formula & space group & functional & V/N [A^3/atom] \\
\hline
K3Be2P2F & I4/mmm, No. 139 & r²SCAN+rVV10 & 19.6 \\